Simulation summary

HISS gives Cd4SSe2Te in I-42m, No. 121 a calculated smallest direct gap of 1.889 eV.